DFT results

- tetragonal Ca2IrGaN [P4/mmm]: vdW-DF-cx unit cell volume (5 atoms) 93.62 Å³
- tetragonal SrZrO2Br2 [P4mm]: PET-OMat-S+D3(BJ) (machine-learned potential) unit cell volume (Z = 1) 121.1 Å³, volume per atom 20.19 Å³